Calculated properties

| compound | space group | case | functional | third-order anharmonic force in classically sampled thermal configurations as a percent of the harmonic force | four-phonon scattering as a percentage of all scattering of heat-carrying phonons | percentage of κ_lat carried by phonon coherences |
|---|---|---|---|---|---|---|
| ScSbO4 | P21/c | at 300 K | r2SCAN | 13 | 3 | 2 |
| Y3Mg2VS8 | R-3m | at 300 K | r2SCAN | 19 | 7 | 5 |
| Heusler Co2FeSi | - | at 300 kelvin | r2SCAN | 14 | 9 | 1 |
| angelellite (As2Fe4O11) | - | at 300 kelvin | r²SCAN+U | 15 | 5 | 7 |
| As2O8Zn3 | No. 14 | at 300 kelvin | r2SCAN | 15 | 26 | 47 |
| Cu2GaO4Sc | No. 164 | at 300 kelvin | r2SCAN | 18 | 11 | 2 |
| CrO6PtSb | No. 102 | at 300 kelvin | r²SCAN+U | 13 | 7 | 1 |
| As2Ba2Zn | No. 72 | at 300 kelvin | r²SCAN+rVV10 | 21 | 5 | 7 |